Within r²SCAN shifted to the HSE06 gap, monoclinic MgNa₂O₆Pb₂ in #12 is found to have a n(589 nm) nearly ⊥ ab of 1.93, a real part of the refractive index for E ∥ b at 589 nm of 2.10 and a refractive index at 589 nm for light polarized at 4° to a of 2.10.
Within r²SCAN shifted to the HSE06 gap, BiAlTeO6 in P-31c is found to have an ordinary refractive index at 589 nm of 2.10 and a real part of the refractive index for E ∥ c at 589 nm of 2.12.
Within r²SCAN+rVV10 shifted to the HSE06 gap, tetragonal HgLiRbSe₂ in #119 is found to have an ordinary refractive index at 589 nm of 2.76 and a real part of the refractive index for E ∥ c at 589 nm of 2.70.
orthorhombic NiS₂ (nickel disulphide) in #58 was studied in r²SCAN shifted to the HSE06 gap, where its refractive index for 589 nm light polarised parallel to the a-axis equals 3.77, its real part of the refractive index for E ∥ b at 589 nm equals 3.38 and its real part of the refractive index for E ∥ c at 589 nm equals 3.41.
rhombohedral Cl₈Cs₃K₃Mn in #166 was studied in r²SCAN+U+rVV10 shifted to the HSE06 gap, where its ordinary refractive index at 589 nm equals 1.58 and its real part of the refractive index for E ∥ c at 589 nm equals 1.59.
Within r²SCAN shifted to the HSE06 gap, monoclinic CmAsO₃ in #11 is found to have an index of refraction at 589 nm for light polarized 12° from the c-axis of 2.21, a real part of the refractive index for E ∥ b at 589 nm of 2.23 and a refractive index at 589 nm for light polarized at 27° to a of 2.26.
C14H17N3O3 in P-1 was studied in r²SCAN+rVV10 shifted to the HSE06 gap, where its refractive index n at 33° from [010] (λ = 589 nm) equals 1.59, its refractive index at 589 nm for light polarized at 23° to a equals 1.89 and its index of refraction at 589 nm for light polarized 54° from the c-axis equals 2.16.
monoclinic HfS₃Sn in #11 was studied in r²SCAN+rVV10 shifted to the HSE06 gap, where its real part of the refractive index for E ∥ c at 589 nm equals 2.93, its real part of the refractive index for E ∥ b at 589 nm equals 3.57 and its refractive index at 589 nm normal to the bc plane equals 4.19.
rhombohedral As₂SnTe₄ in #166 was studied in r²SCAN+rVV10 shifted to the HSE06 gap, where its ordinary refractive index at 589 nm equals 4.42 and its real part of the refractive index for E ∥ c at 589 nm equals 4.84.
Within r²SCAN shifted to the HSE06 gap, orthorhombic BrF₂LiPb in #63 is found to have a refractive index for 589 nm light polarised parallel to the a-axis of 2.00, a real part of the refractive index for E ∥ b at 589 nm of 1.89 and a real part of the refractive index for E ∥ c at 589 nm of 1.98.
Within r²SCAN+rVV10 shifted to the HSE06 gap, Ba7Sb4O in C2/m is found to have a refractive index at 589 nm for light polarized at 22° to a of 3.14, a real part of the refractive index for E ∥ b at 589 nm of 3.20 and an index of refraction at 589 nm for light polarized 60° from the c-axis of 3.38.
trigonal BiCl₆CsHg in #149 was studied in r²SCAN+rVV10 shifted to the HSE06 gap, where its ordinary refractive index at 589 nm equals 1.87 and its real part of the refractive index for E ∥ c at 589 nm equals 1.85.
rhombohedral BaCl₆Na₂Pb in #146 was studied in r²SCAN shifted to the HSE06 gap with spin–orbit coupling, where its ordinary refractive index at 589 nm equals 1.83 and its real part of the refractive index for E ∥ c at 589 nm equals 1.80.
Within r²SCAN shifted to the HSE06 gap, monoclinic AgPO₃ (silver(I) metaphosphate) in #14 is found to have a n(589 nm) nearly ⊥ ab of 1.73, a refractive index at 589 nm for light polarized at 9° to a of 1.75 and a real part of the refractive index for E ∥ b at 589 nm of 1.76.
Within r²SCAN+rVV10 shifted to the HSE06 gap, K3Sm2ErSe6 in C2/m is found to have an index of refraction at 589 nm for light polarized perpendicular to the ab-plane of 2.31, a real part of the refractive index for E ∥ b at 589 nm of 2.50 and a refractive index for 589 nm light polarised parallel to the a-axis of 2.50.
monoclinic AgB₃BaS₆ in #9 was studied in r²SCAN shifted to the HSE06 gap, where its index of refraction at 589 nm for light polarized 14° from the c-axis equals 1.95, its real part of the refractive index for E ∥ b at 589 nm equals 2.38 and its refractive index at 589 nm for light polarized at 14° to a equals 2.41.
Within r²SCAN shifted to the HSE06 gap, orthorhombic FLi₂N₂Ta in #59 is found to have a refractive index for 589 nm light polarised parallel to the a-axis of 2.77, a real part of the refractive index for E ∥ b at 589 nm of 2.70 and a real part of the refractive index for E ∥ c at 589 nm of 2.29.
Within r²SCAN+rVV10 shifted to the HSE06 gap, La2CBr2 in R-3m is found to have an ordinary refractive index at 589 nm of 2.33 and a real part of the refractive index for E ∥ c at 589 nm of 2.72.
Within r²SCAN+rVV10 shifted to the HSE06 gap, triclinic O₁₃Te₅Tm₂ in #2 is found to have an index of refraction at 589 nm for light polarized 41° from the c-axis of 2.12, a refractive index n at 22° from [010] (λ = 589 nm) of 2.15 and a refractive index at 589 nm for light polarized at 38° to a of 2.19.
Within r²SCAN shifted to the HSE06 gap, monoclinic BeLaN₃Th in #11 is found to have a real part of the refractive index for E ∥ c at 589 nm of 2.82, a refractive index at 589 nm normal to the bc plane of 2.91 and a real part of the refractive index for E ∥ b at 589 nm of 3.02.
Within r²SCAN shifted to the HSE06 gap, monoclinic Li₂O₄PbZn in #10 is found to have an index of refraction at 589 nm for light polarized 38° from the c-axis of 2.05, a real part of the refractive index for E ∥ b at 589 nm of 2.08 and a refractive index at 589 nm for light polarized at 19° to a of 2.16.
Within r²SCAN+U shifted to the HSE06 gap, orthorhombic NiO₄TiZn in #74 is found to have a refractive index for 589 nm light polarised parallel to the a-axis of 2.15, a real part of the refractive index for E ∥ b at 589 nm of 2.23 and a real part of the refractive index for E ∥ c at 589 nm of 2.32.
Within r²SCAN shifted to the HSE06 gap, rhombohedral O₆SeSr₃ in #148 is found to have an ordinary refractive index at 589 nm of 1.87 and a real part of the refractive index for E ∥ c at 589 nm of 1.86.
Within r²SCAN shifted to the HSE06 gap, Na2Cu(SO4)2·6H2O in P21/c is found to have a real part of the refractive index for E ∥ b at 589 nm of 1.47, a refractive index at 589 nm for light polarized at 4° to a of 1.47 and a n(589 nm) nearly ⊥ ab of 1.48.
monoclinic C₄H₃ClO₄ in #14 was studied in r²SCAN+rVV10 shifted to the HSE06 gap, where its index of refraction at 589 nm for light polarized 36° from the c-axis equals 1.67, its real part of the refractive index for E ∥ b at 589 nm equals 1.69 and its refractive index at 589 nm for light polarized at 33° to a equals 1.75.
α-potassium hydrogen fluoride was studied in r²SCAN shifted to the HSE06 gap, where its ordinary refractive index at 589 nm equals 1.38 and its real part of the refractive index for E ∥ c at 589 nm equals 1.36. Measurements on KHF2 (I4/mcm) find a refractive index of 1.354 (single crystal, at 589 nm, in the basal plane) and a refractive index of 1.342 (single crystal, at 589 nm, along c).
monoclinic KErW was studied in r²SCAN shifted to the HSE06 gap, where its index of refraction at 589 nm for light polarized 65° from the c-axis equals 2.07, its refractive index at 589 nm for light polarized at 24° to a equals 2.13 and its real part of the refractive index for E ∥ b at 589 nm equals 2.13.
Within r²SCAN+rVV10 shifted to the HSE06 gap, monoclinic PbRb₂S₄Zn₂ in #12 is found to have an index of refraction at 589 nm for light polarized 31° from the c-axis of 2.38, a real part of the refractive index for E ∥ b at 589 nm of 2.45 and a refractive index at 589 nm for light polarized at 11° to a of 2.50.
Within r²SCAN+rVV10 shifted to the HSE06 gap, rhombohedral Cl₂CsTl in #166 is found to have an ordinary refractive index at 589 nm of 1.84 and a real part of the refractive index for E ∥ c at 589 nm of 1.83.
Within r²SCAN shifted to the HSE06 gap, monoclinic RbS₄TiV in #8 is found to have an index of refraction at 589 nm for light polarized 3° from the c-axis of 2.46, a real part of the refractive index for E ∥ b at 589 nm of 1.95 and a refractive index (589 nm, nearly ⊥ bc plane) of 2.51.
trigonal Cl₆InKMg in #163 was studied in r²SCAN+rVV10 shifted to the HSE06 gap, where its ordinary refractive index at 589 nm equals 1.71 and its real part of the refractive index for E ∥ c at 589 nm equals 1.69.
Within r²SCAN shifted to the HSE06 gap, tetragonal LiLuF₄ (LuLF) in #88 is found to have an ordinary refractive index at 589 nm of 1.50 and a real part of the refractive index for E ∥ c at 589 nm of 1.51. When it is measured, the refractive index is 1.468 (scheelite, at 632.8 nm, in the basal plane, 300 K) and the refractive index is 1.494 (scheelite, at 632.8 nm, along c, 300 K).